{"formula": "BiScO3 (bismuth scandate)", "sg": "P4mm, No. 99", "xc": "MACE-MPA-0 (machine-learned potential)", "unit cell volume [Å³]": 76.40, "number of atoms in the cell": 5}
{"formula": "Pb2CdO2I2", "sg": "C2/m", "xc": "optPBE-vdW", "unit cell volume [Å³]": 378.9, "number of atoms in the cell": 14, "volume per atom [Å³]": 27.06}
{"formula": "PtPdTi2", "sg": "Pmm2, No. 25", "xc": "DFT-PBEsol", "conventional cell volume [Å³]": 60.31, "number of formula units Z": 1}
{"formula": "Nb3I7", "sg": "P-1", "xc": "r2SCAN+D4", "unit cell volume [Å³]": 690.0, "number of atoms in the cell": 20, "volume per atom [Å³]": 34.50}
{"formula": "ZnBa2H2O2", "sg": "I4/mmm, No. 139", "xc": "hybrid DFT (HSE06)", "unit cell volume [Å³]": 235.1, "number of formula units Z": 2, "volume per atom [Å³]": 16.79}
{"formula": "ordered In0.4Ga0.6Sb0.2As0.8", "sg": "R3m, No. 160", "xc": "SevenNet-l3i5+D3(BJ) (machine-learned potential)", "cell volume (hexagonal axes, 30 atoms) [Å³]": 790.4}
{"formula": "Co3FeZr4", "sg": "I4/mmm, No. 139", "xc": "DFT-PBEsol", "remark": "doubtful: it relaxed to a cell whose proportions differ from the given one's by over 8%", "unit cell volume (Z = 2) [Å³]": 248.0, "volume per atom [Å³]": 15.50}
{"formula": "Zn6TiLu5", "sg": "Immm, No. 71", "xc": "r2SCAN+D3(BJ)-ATM", "conventional cell volume [Å³]": 468.7, "number of atoms in the cell": 24, "volume per atom [Å³]": 19.53}
{"formula": "2H-copper indium oxide", "xc": "rVV10", "conventional cell volume (8 atoms) [Å³]": 114.2}
{"formula": "InSb3S2Te4", "sg": "Pm, No. 6", "xc": "rev-vdW-DF2", "unit-cell volume [Å³]": 298.7, "number of formula units Z": 1}
{"formula": "Ir5FeLa4", "sg": "Pbam, No. 55", "xc": "DFT (r2SCAN)", "unit cell volume (Z = 2) [Å³]": 434.4}
{"formula": "Al8Au4BaSi", "sg": "I4/mmm, No. 139", "xc": "DFT (r2SCAN)", "unit cell volume [Å³]": 1081, "number of atoms in the cell": 56, "volume per atom [Å³]": 19.31}
{"formula": "Ru3ZrB2", "sg": "P6/mmm, No. 191", "xc": "DFT (r2SCAN)", "volume of the conventional unit cell (Z = 1) [Å³]": 75.42, "volume per atom [Å³]": 12.57}
{"formula": "NiCuErSi2", "sg": "I-4m2, No. 119", "xc": "MACE-MPA-0 (machine-learned potential)", "unit cell volume [Å³]": 153.2, "number of atoms in the cell": 10}
{"formula": "Ti2WHfO8", "sg": "Cmmm, No. 65", "xc": "SevenNet-l3i5 (machine-learned potential)", "unit cell volume [Å³]": 279.1, "number of atoms in the cell": 24}
{"formula": "C2H10Cl2N2", "sg": "P21/c, No. 14", "xc": "r2SCAN+rVV10", "conventional cell volume [Å³]": 292.2, "number of formula units Z": 2}